Simulation summary

* InSrF5 in C2/c: r²SCAN quadrupole coupling size (In) 203 MHz, highest NQR line (In) 32.0 MHz
* K2NiF4-type ZrSr2O4: r²SCAN quadrupole coupling size (Zr) 4.98 MHz, highest NQR line (Zr) 1.49 MHz
* BiMnO(AsO4) in P-1: r2SCAN+U quadrupole coupling size (Mn) 20.7 MHz, highest NQR line (Mn) 6.22 MHz, field gradient Vzz (As) -2.95 ×10²¹ V/m², field gradient's asymmetry (As) 0.79, quadrupole coupling size (As) 22.2 MHz, highest NQR line (As) 12.2 MHz
* LaSBr in P21/c: r2SCAN+rVV10 quadrupole coupling size (S) 1.67 MHz, highest NQR line (S) 0.893 MHz, field gradient Vzz (Br) -8.68 ×10²¹ V/m², field gradient's asymmetry (Br) 0.74, quadrupole coupling size (Br) 64.8 MHz, highest NQR line (Br) 35.3 MHz
* SrZrSb2 in R3m: r2SCAN+rVV10 quadrupole coupling size (Zr) 15.1 MHz, highest NQR line (Zr) 4.54 MHz
* ZrScPSe in R3m: r²SCAN quadrupole coupling size (Zr) 0.955 MHz, highest NQR line (Zr) 0.286 MHz, field gradient Vzz (P) 0.49 ×10²¹ V/m², field gradient's asymmetry (P) 0.00, field gradient Vzz (Se) 3.37 ×10²¹ V/m², field gradient's asymmetry (Se) 0.00
* AlCuBi2S5 in Cmc21: r²SCAN quadrupole coupling size (Al) 3.72 MHz, highest NQR line (Al) 1.00 MHz
* PdRuTi2 in P4/mmm: r²SCAN quadrupole coupling size (Ru) 36.7 MHz, highest NQR line (Ru) 11.0 MHz, field gradient Vzz (Pd) -0.95 ×10²¹ V/m², field gradient's asymmetry (Pd) 0.00, quadrupole coupling size (Pd) 15.2 MHz, highest NQR line (Pd) 4.55 MHz
* Sr3ScRhO6 in R-3c: r²SCAN quadrupole coupling size (O) 4.48 MHz, highest NQR line (O) 1.34 MHz
* CdMgLaGe2 in I-4m2: r²SCAN quadrupole coupling size (Mg) 1.63 MHz, highest NQR line (Mg) 0.489 MHz, field gradient Vzz (Ge) 10.7 ×10²¹ V/m², field gradient's asymmetry (Ge) 0.71, quadrupole coupling size (Ge) 50.6 MHz, highest NQR line (Ge) 8.08 MHz
* RbAsF4 in P21: r²SCAN quadrupole coupling size (As) 177 MHz, highest NQR line (As) 89.1 MHz
* CsBC2F8 in P21/m: r²SCAN quadrupole coupling size (B) 1.18 MHz, highest NQR line (B) 0.655 MHz
* double perovskite NbEuBa2O6 in Fm-3m: r²SCAN quadrupole coupling size (Nb) 4.25 MHz, highest NQR line (Nb) 0.708 MHz, field gradient Vzz (O) -1.31 ×10²¹ V/m², field gradient's asymmetry (O) 0.23, quadrupole coupling size (O) 0.812 MHz, highest NQR line (O) 0.241 MHz
* BaSrPt8B2 in P6/mmm: r²SCAN quadrupole coupling size (Sr) 72.4 MHz, highest NQR line (Sr) 12.1 MHz, field gradient's asymmetry (B) 0.00
* Al2Ag5Mg in I4/mmm: r²SCAN quadrupole coupling size (Al) 2.52 MHz, highest NQR line (Al) 0.684 MHz
* Ti2HfO6 in C2/m: r²SCAN quadrupole coupling size (Ti) 18.4 MHz, highest NQR line (Ti) 3.76 MHz
* In2ScLiI6 in R3: r2SCAN+rVV10 quadrupole coupling size (Sc) 1.31 MHz, highest NQR line (Sc) 0.280 MHz